DFT results

Within r2SCAN+rVV10, hexagonal GaO(OH) (P6$_3$mc) is found to have a total magnetic moment per formula unit of 0.00 μB. Within r2SCAN, L12 Co$_3$Pd is found to have a net moment per formula unit of 6.10 μB.